{"formula": "ScBiO4", "sg": "I-4", "xc": "DFT-r2SCAN", "conventional cell volume [Å³]": 320.3, "number of formula units Z": 2}